Computed values

## delafossite PtCoO2(0001)/hexagonal Ti(0001), fit 3
r²SCAN+rVV10 results
interface separation energy: 8.34 J m-2
shortest nearest-neighbour distance across the interface: 2.59 Å
contact potential difference: 0.225 eV

## RbEuIrH6 (rubidium europium iridium hydride) (space group F-43m)
DFT-r2SCAN results
distance to the convex hull: 10 meV per atom
energy of cohesion: 3.24 eV per atom
density ρ: 5.94 g/cm3
formation enthalpy with spin-orbit coupling: -0.564 eV per atom

## Ra3NpO6 (radium neptunium oxide) (space group C2/m)
DFT-r2SCAN results
nearest-neighbour bond length d(Np–O): 2.07 Å
nearest-neighbour bond length d(Ra–O): 2.68 Å

## RbDyS2O8 (space group Pnna)
DFT-r2SCAN results
remark: 4f levels left out
distance to the convex hull: 0.0 meV per atom
density ρ: 4.43 g/cm3

## Se2S (space group C2)
HSE06+D3 results
lowest zone-centre optic mode frequency (negative when imaginary): 85.24 cm⁻¹

## Ag2F5 (space group P-1), (001) surface, ending in F over F and 2 Ag, from the bulk band edges
DFT-r2SCAN results
surface ionization potential (IP): 7.98 eV

## glaserite-type V2HoK3O8, hole carriers
DFT-HSE06 results
Seebeck coefficient at 900 K and a carrier concentration of 1e+18 cm⁻³: 854 μV K⁻¹
Seebeck coefficient at 900 K and a carrier concentration of 1e+19 cm⁻³: 655 μV K⁻¹
Seebeck coefficient at 900 K and a carrier concentration of 1e+20 cm⁻³: 457 μV K⁻¹
Seebeck coefficient at 900 K and a carrier concentration of 1e+21 cm⁻³: 259 μV K⁻¹

## Y2AlTe (yttrium aluminum telluride) (space group R-3m)
DFT-r2SCAN results
magnetic moment: 0.00 μ_B/atom